First-principles data

1. Pnma SrNbO3(010) on Fm-3m GeTe(100): r2SCAN+rVV10 with HSE06 band edges (remark: this method failed a lab check: a barrier's change between two metals on one substrate) n-type Schottky barrier height -0.25 eV, p-type Schottky barrier height 0.53 eV
2. zirconium carbide on a c-BN(001) substrate: r2SCAN with HSE06 band edges (remark: this method failed its lab check) n-type Schottky barrier height 3.46 eV, p-type Schottky barrier height 2.32 eV
3. titanium(0001)/zinc fluoride (110): r2SCAN+rVV10 with HSE06 band edges n-type Schottky barrier height 0.96 eV
4. V<sub>3</sub>Pd on a silicon(111) substrate: r2SCAN with HSE06 band edges (remark: this method failed its lab check) n-type Schottky barrier height 0.41 eV, p-type Schottky barrier height 0.71 eV
5. cobalt disilicide (111)/tin monoxide (001) contact: r2SCAN+rVV10 with HSE06 band edges (remark: this method failed a lab check: a barrier's change between two metals on one substrate) n-type Schottky barrier height -0.22 eV, p-type Schottky barrier height 0.46 eV
6. molybdenum sesquisulfide on a silicon(110) substrate: r2SCAN with HSE06 band edges (remark: this method failed its lab check) n-type Schottky barrier height -0.01 eV, p-type Schottky barrier height 1.13 eV
7. Er<sub>3</sub>Si<sub>5</sub> on a silicon(111) substrate, with Y segregation: r2SCAN with HSE06 band edges (remark: this method failed its lab check; 4f levels left out) n-type Schottky barrier height 0.17 eV, p-type Schottky barrier height 0.95 eV
8. AlGaAs<sub>2</sub>–a-Sc<sub>0.7</sub>Ba<sub>0.3</sub>O<sub>0.82</sub>N<sub>0.35</sub> interface: r2SCAN with hybrid band edges (remark: a learned potential made the glass; this method failed its lab check) conduction-band edge of Sc<sub>0.7</sub>Ba<sub>0.3</sub>O<sub>0.82</sub>N<sub>0.35</sub> above that of AlGaAs<sub>2</sub> 0.566 eV, valence-band edge of AlGaAs<sub>2</sub> above that of Sc<sub>0.7</sub>Ba<sub>0.3</sub>O<sub>0.82</sub>N<sub>0.35</sub> 1.17 eV
9. gold on a cadmium selenide (10-10) substrate: r2SCAN with HSE06 band edges (remark: this method failed a lab check: a barrier's change between two contacts on one III–V crystal; this method failed a lab check: a barrier's change between two nitrides or other such compounds on Si or Ge) n-type Schottky barrier height 0.41 eV, p-type Schottky barrier height 1.00 eV; vs measured: Au on CdSe: Schottky barrier for electrons = 0.49 eV (300 K, n-type)
10. FeAl<sub>6</sub>(111)/silica(001) [P4<sub>1</sub>2<sub>1</sub>2] contact: r2SCAN+rVV10 with HSE06 band edges (remark: this method failed a lab check: a barrier's change between two metals on one substrate) n-type Schottky barrier height 2.64 eV, p-type Schottky barrier height 4.92 eV
11. copper(001)/lithium tantalate (10−10): r2SCAN+rVV10 with HSE06 band edges n-type Schottky barrier height 1.36 eV
12. Pt<sub>7</sub>Cu on a gallium nitride (0001) substrate: r2SCAN with HSE06 band edges (remark: this method failed its lab check) n-type Schottky barrier height 1.60 eV, p-type Schottky barrier height 1.55 eV
13. hafnium nitride (100)/lithium zinc nitride (100) contact: r2SCAN+rVV10 with HSE06 band edges (remark: this method failed a lab check: a barrier's change between two metals on one substrate) n-type Schottky barrier height 0.15 eV, p-type Schottky barrier height 1.75 eV
14. YPt<sub>2</sub>(111)/silver selenate (001) contact: r2SCAN+rVV10 with HSE06 band edges (remark: this method failed a lab check: a barrier's change between two metals on one substrate) n-type Schottky barrier height -0.10 eV, p-type Schottky barrier height 2.13 eV
15. CaMg2 on 4H-SiC(000-1): r2SCAN with HSE06 band edges (remark: this method failed its lab check) n-type Schottky barrier height 2.43 eV, p-type Schottky barrier height 0.70 eV
16. tantalum diantimonide (10-1)/silver metagermanate (010) contact: r2SCAN+rVV10 with HSE06 band edges (remark: this method failed a lab check: a barrier's change between two metals on one substrate) n-type Schottky barrier height 0.06 eV, p-type Schottky barrier height 1.18 eV
17. Ti<sub>2</sub>Ga on an aluminum nitride (0001) substrate: r2SCAN with HSE06 band edges (remark: this method failed its lab check) n-type Schottky barrier height 2.41 eV, p-type Schottky barrier height 3.20 eV
18. Sc<sub>3</sub>RuC<sub>4</sub> on a gallium nitride (0001) substrate: r2SCAN with HSE06 band edges (remark: this method failed its lab check) n-type Schottky barrier height 1.06 eV, p-type Schottky barrier height 2.10 eV
19. platinum silicide (100)/aluminum nitride (0001)B contact, fit 3: r2SCAN+rVV10 with HSE06 band edges (remark: this method failed a lab check: a barrier's change between two metals on one substrate) n-type Schottky barrier height 2.52 eV, p-type Schottky barrier height 3.12 eV
20. gold(111)/magnesium antimonide (0001) contact: r2SCAN+rVV10 with HSE06 band edges (remark: this method failed a lab check: a barrier's change between two metals on one substrate) n-type Schottky barrier height 0.514 eV, p-type Schottky barrier height 0.00312 eV
21. TiW(111) [bcc (111)]/RbHoS<sub>2</sub>(10-14) contact: r2SCAN+rVV10 with HSE06 band edges (remark: this method failed a lab check: a barrier's change between two metals on one substrate; 4f levels left out) n-type Schottky barrier height 0.610 eV, p-type Schottky barrier height 2.55 eV
22. tantalum diantimonide (10-1)/rubidium hexachlorotellurate (111) contact: r2SCAN+rVV10 with HSE06 band edges (remark: this method failed a lab check: a barrier's change between two metals on one substrate) n-type Schottky barrier height 1.26 eV, p-type Schottky barrier height 1.82 eV
23. Rh2Sn on 4H-SiC(000-1): r2SCAN with HSE06 band edges (remark: this method failed its lab check) n-type Schottky barrier height 1.04 eV, p-type Schottky barrier height 2.10 eV
24. rhodium(100) contact to 1L titanium trisulfide: r2SCAN+rVV10 with HSE06 band edges (remark: the sheet didn't stay whole; this method failed a lab check: a barrier's change between two contacts, against spectra) n-type Schottky barrier height 0.223 eV, p-type Schottky barrier height 0.893 eV